Compound, Space group, System, Theory, Remark, Average volume per atom [Å^3/atom]
ScZrP, P-62m, -, r2SCAN meta-GGA, -, 18.2
NaBiWO4(SO4), #82, -, r2SCAN meta-GGA, -, 12.7
Nd2GaIrO6, #14, -, r2SCAN meta-GGA, -, 12.0
CsKSnSeS2, C2/m, -, r2SCAN+rVV10, -, 33.4
Co2PtFe4, I4mm, -, r2SCAN meta-GGA, -, 12.1
La2Ir3ZnSn4, #115, -, r2SCAN meta-GGA, -, 22.3
Y3Ag4MnS8, C2/m, -, r2SCAN meta-GGA, -, 20.9
MgInGaTe4, #82, -, r2SCAN meta-GGA, -, 34.2
CeIr2B, #180, -, r2SCAN meta-GGA, -, 16.2
HfZr2NiSi4, #6, -1.5% equibiaxial strain in (010), r2SCAN meta-GGA, -, 16.3
KCuF6, #148, -, GGA-PBEsol, doubtful: two programs disagree under PBEsol, 13.9
Cs2NaSbF6, #225, -, GGA-PBEsol, -, 18.6